Formula, Symmetry, Method, Result
ZrWN2, "R-3m, No. 166", GGA-PBEsol, "unit cell volume (hexagonal axes, 12 atoms) 129.1 Å³"
GaBi2AlO6, "R3, No. 146", SevenNet-l3i5 (machine-learned potential), unit-cell volume (hexagonal axes) 356.4 Å³; number of atoms in the cell 30
NbCo, "Pm-3m, No. 221", MACE-MPA-0 (machine-learned potential), unit cell volume 29.26 Å³; number of atoms in the cell 2; volume per atom 14.63 Å³
Mn2RhO6, "C2/m, No. 12", LDA, cell volume V 173.7 Å³; number of atoms in the cell 18; volume per atom 9.650 Å³
Ti8Co3Cu5, "P4mm, No. 99", GGA-PBEsol, conventional cell volume 214.8 Å³; number of formula units Z 1
Ge2Si5, C2/m, r²SCAN, volume of the conventional unit cell 583.3 Å³; number of formula units Z 4
K4Hf3Se14, C2/c, r2SCAN+rVV10, cell volume V (Z = 4) 2377 Å³; volume per atom 28.30 Å³
V3Ag, "Cmmm, No. 65", GGA-PBEsol, volume of the conventional unit cell (Z = 2) 111.2 Å³